Computed values

Within r²SCAN, alpha-CsSO2F (Pnma) is found to have a shear elastic modulus of 6.2 GPa, a Young's modulus of elasticity of 16.4 GPa, a Poisson's ratio σ of 0.33, a ρ of 3.40 g/cm3, an incompressibility K of 15.8 GPa and a universal anisotropy factor AU of 0.44. Within r²SCAN, the Ti(2p) photoemission peak of BiTi8O7 (#65) (reference: titanium, in space group 194) is found to have a binding energy relative to the Fermi level of 454.66 eV, a core-level ΔEb of 0.86 eV, a core-level shift excluding final-state screening of 0.98 eV and a core-hole screening contribution to the binding energy shift of -0.12 eV. Within BLYP, LiZrIrSn (#216) is found to have a calculated lowest direct band-gap energy E_dir of 1.812 eV. the TiN (001)–W2C (101) interface was studied in r²SCAN+rVV10, where its separation work equals 3.08 J m-2, its min(W_sep, 2γ_metal) equals 3.08 J m-2, its contact angle equals 43 deg and its interface spacing equals 1.92 Å. Within r²SCAN, Ba3Al10TiO20 (#12) is found to have a high-frequency dielectric constant ε∞ of 3.15, an ε0 − ε∞ of 8.34, a real part of the refractive index of 1.78, an optical anisotropy Δn of 0.055, a sub-bandgap reflectance of 0.078 and an αe of 42.0 Å³ per formula unit. antifluorite potassium sulphide was studied in r²SCAN+rVV10, where its net spin moment equals 0.00 μB per atom. Ti2Pt2SSe7 (#156) was studied in r²SCAN+D3(BJ), where its lattice parameter along the a axis equals 3.623 Å and its lattice parameter c equals 22.68 Å. Ca6Se5 (#12) (temp. 300 K) was studied in r²SCAN+rVV10, where its cutoff frequency for 50% of the phonon heat transport in 100 nm grains equals 78 cm-1 and its cutoff frequency for 90% of the phonon heat transport in 100 nm grains equals 136 cm-1. Bi2MnTiO6 (#146) was studied in r²SCAN+U, where its average partial charge on bismuth by Bader partitioning equals 1.94 e, its average partial charge on manganese by Bader partitioning equals 1.54 e, its average partial charge on titanium by Bader partitioning equals 2.34 e and its average partial charge on oxygen by Bader partitioning equals -1.29 e. Within r²SCAN, MoNF (#51) is found to have a B0 of 234 GPa. Within r²SCAN, ScGaO3 (P63/mmc) is found to have a mean longitudinal optical phonon energy of 72 meV. Zn substituting for Pd in Pd2AgSn (P4/mmm) (1 in 16) was studied in SCAN+rVV10 (remark: doubtful: it includes the strain energy of another functional's geometry), where its energy of substitution equals 0.66 eV.